Computed values

Crystal	Space group	Functional	Result
cubic PbSe (lead(II) selenide)	No. 199	PBE	cell volume V 447.4 Å³; number of atoms in the cell 16
tetragonal intermetallic TaPt6Pb	No. 123	optB88-vdW	cell volume V (Z = 1) 136.0 Å³